First-principles data

Crystal  Space group  Functional  Formation enthalpy [eV per atom]  experiment
BaRh2SnGe  No. 129  DFT (r2SCAN)  -0.72  -
Sr8Ni2GeSi  No. 187  DFT (r2SCAN)  -0.26  -
Ba3La2Cu4O11  No. 107  DFT (r2SCAN)  -2.13  -
Ta2MoS6  No. 193  DFT (PBE)  -0.99  -
Cr(OH)2F·H2O  No. 4  r2SCAN+U+rVV10  -1.59  -
CaFeOS  P63mc  DFT (PBE)  -1.63  -
VOBr2  Imm2  r2SCAN+rVV10  -1.64  -
TiTaNbC3  No. 107  DFT (PBE)  -0.76  -
NpCoC2  No. 38  DFT (r2SCAN)  -0.23  -
CoMoCl5  No. 20  r2SCAN+U+rVV10  -1.09  -
Li3GdSb2  No. 164  DFT (PBE)  -0.85  -
K2GeAs2  No. 72  DFT (r2SCAN)  -0.52  -
EuSn  No. 63  DFT (r2SCAN)  -0.81  -
K2Bi3  No. 69  r2SCAN+rVV10  -0.38  -
Cs3PaO4  No. 123  DFT (r2SCAN)  -2.53  -
CaRhGe  No. 129  DFT (PBEsol)  -0.79  -
BaCaSnS4  Ama2  DFT (PBE)  -1.41  -
Zr2ScB6  No. 166  DFT (PBEsol)  -1.03  -
GdRuPO  No. 129  DFT (PBE)  -2.02  -
CdSb2  I4122  r2SCAN+rVV10  -0.04  -
IrSe2Br  Pca21  r2SCAN+D4  -0.45  -
Nb6C7  P-3m1  r2SCAN+rVV10  -0.45  -
TlEuS2  No. 166  DFT (r2SCAN)  -1.43  -
cubic CsK2Sb  -  PET-MAD-S 1.6+D3(BJ) (machine-learned potential)  -0.62  -
Ti6Si2B  No. 189  DFT (r2SCAN)  -0.69  -
P2S2BrCl  No. 6  r2SCAN+D4  -0.36  -
NbSi  No. 63  DFT (r2SCAN)  -0.61  -
Ga3NP2  No. 156  DFT-LDA  -0.30  -
TiBeGe  No. 139  DFT (r2SCAN)  -0.43  -
Te2Br  No. 129  r2SCAN+rVV10  -0.11  Te2Br (phase not stated): formation enthalpy -48.22 kJ/mol (298.15 K, e.m.f.)
Rb2BaF4  No. 122  DFT (r2SCAN)  -3.41  -
Ba2NiSbO6  No. 225  r2SCAN+U  -2.16  -